Simulation summary

- NaSbSeTe in R3m: HSE06+D3 unit-cell volume (hexagonal axes) 317.4 Å³, number of formula units Z 3, volume per atom 26.45 Å³
- α-O5V2 in Pmmn: PBEsol unit-cell volume 177.0 Å³, number of formula units Z 2
- Ga4OSe4 in R-3m: r2SCAN unit-cell volume (hexagonal axes, Z = 3) 655.3 Å³, volume per atom 24.27 Å³
- BiGa2O8Sb in Immm: r2SCAN unit-cell volume (24 atoms) 270.9 Å³
- Ni12P7Y2 in P-3: r2SCAN unit-cell volume 257.9 Å³, number of formula units Z 1
- Ir2SrTaZr in I-4m2: r2SCAN unit-cell volume (Z = 2) 220.7 Å³
- Bi2MgNi2Ti in R3m: PBE unit-cell volume (hexagonal axes, 18 atoms) 356.2 Å³
- AsS3Sb in P2_1/c: r²SCAN+rVV10 unit-cell volume (Z = 4) 501.6 Å³, volume per atom 25.08 Å³
- Pd2AuCu2 in C2/m: HSE06 unit-cell volume 143.8 Å³, number of atoms in the cell 10
- gillespite-type CrO10Si4Sr: r²SCAN+U unit-cell volume (Z = 4) 871.0 Å³
- LuSb3F12 in Cm: r2SCAN unit-cell volume (Z = 2) 477.1 Å³, volume per atom 14.91 Å³
- SrTi3O7 in C2/c: r2SCAN unit-cell volume (88 atoms) 1037 Å³
- CaPb3S3Te in Pm-3m: r2SCAN unit-cell volume 227.0 Å³, number of atoms in the cell 8
- BrClH2Na4O2 in Pm: r²SCAN+D3(BJ) unit-cell volume (Z = 1) 153.7 Å³, volume per atom 15.37 Å³
- Cl3CsGe in Cmc2_1: r²SCAN+rVV10 unit-cell volume (Z = 4) 615.2 Å³
- ordered Sc0.25Ga0.5Al0.25N in Pmm2: r²SCAN+D3(BJ) unit-cell volume (8 atoms) 93.85 Å³, volume per atom 11.73 Å³